DFT results

CaLaZn4 in F-43m; DFT (r2SCAN); ε1 at 633 nm -10; optical dielectric constant (imaginary part, 633 nm) 18